Simulation summary

Q: What does r²SCAN with HSE06 band edges give for a Si_Ga center in gallium niobate (GaNbO4) (space group C2/m) (growth conditions giving the lowest defect formation energy) (remark: further charges may be stable)?
A: The formation energy with Fermi level at valence band top (charge +1) is -3.02 eV and the formation energy with Fermi level at valence band top (charge 0) is 1.43 eV.

Task: estimate the r²SCAN with HSE06 band edges result for a F_O center in sodium ditellurite (Na2Te2O5) (space group C2/c) (Wyckoff position 8f (0.15, 0.5, 0.25), at the chemical potential limit most favorable to the defect).
Answer: formation energy with Fermi level at valence band top (charge +1) -1.10 eV, formation energy with Fermi level at valence band top (charge 0) 1.83 eV and formation energy with Fermi level at valence band top (charge -1) 4.22 eV

Task: estimate the r²SCAN with HSE06 band edges result for an Al_Ga center in chalcopyrite Ga0.5Al0.5As (growth conditions giving the lowest defect formation energy).
Answer: formation energy with Fermi level at valence band top (charge 0) -0.01 eV

Task: estimate the r²SCAN with HSE06 band edges result for a v_Al center in Sr3Al3Ge2SbO14 (space group P321) (growth conditions giving the lowest defect formation energy).
Answer: formation energy with Fermi level at valence band top (charge +3) 1.96 eV, formation energy with Fermi level at valence band top (charge +2) 2.54 eV, formation energy with Fermi level at valence band top (charge +1) 3.97 eV, formation energy with Fermi level at valence band top (charge 0) 6.57 eV, formation energy with Fermi level at valence band top (charge -1) 8.36 eV and formation energy with Fermi level at valence band top (charge -2) 10.19 eV

Task: estimate the r²SCAN with HSE06 band edges result for a Mg_Ga center in inverse spinel magnesium gallate (space group Imma) (Wyckoff site 4a, (x, y, z) = (0, 0, 0), atomic chemical potentials minimizing the defect formation energy) (remark: further charges may be stable).
Answer: formation energy with Fermi level at valence band top (charge 0) 1.39 eV and formation energy with Fermi level at valence band top (charge -1) 2.78 eV

Task: estimate the r²SCAN with HSE06 band edges result for Al on Sn's site in Cu6SnWS8 (space group F-43m) (in the growth that favours it most) (remark: further charges may be stable).
Answer: formation energy with Fermi level at valence band top (charge -1) 0.62 eV

Q: What does r²SCAN with HSE06 band edges give for a Si_Mg center in olivine magnesium orthosilicate (Wyckoff position 4c at (0.22, 0.25, 0.49), growth conditions giving the defect its lowest formation energy) (remark: further charges may be stable)?
A: The formation energy with Fermi level at valence band top (charge +2) is -5.26 eV and the formation energy with Fermi level at valence band top (charge 0) is 4.62 eV.

Task: estimate the r²SCAN with HSE06 band edges result for a Mg_Ga center in MgGa4O7 (space group C2/c) (Wyckoff position 8f (0.12, 0.44, 0.71), at the chemical potential limit most favorable to the defect).
Answer: formation energy with Fermi level at valence band top (charge +1) 1.83 eV, formation energy with Fermi level at valence band top (charge 0) 1.88 eV and formation energy with Fermi level at valence band top (charge -1) 3.58 eV